First-principles data

| Compound | Space group | System | Theory | RMS displacement of Sr along one axis at 298 K (r2SCAN) [Å] |
|---|---|---|---|---|
| hexagonal Sr2C12HF | P-6m2 | element: Sr | r2SCAN, harmonic | 0.109 |